Calculated properties

Compound, Symmetry, Functional, Result
Ni6Fe2V, #12, r²SCAN+SOC, "orbital moments (spins along b, V) -0.011 μB"
Co2Ni4Cu, R-3m, r²SCAN+SOC, "orbital moments (spins along c, Co) 0.073 μB; orbital moments (spins along a, Co) 0.071 μB"